Calculations on the (1 1 0) surface of Mn<sub>8</sub>N in I4/mmm, No. 139 (Mn<sub>4</sub>N-terminated, with Mn beneath) with r2SCAN meta-GGA yield an E<sub>vac</sub> − E<sub>F</sub> of 4.0 eV.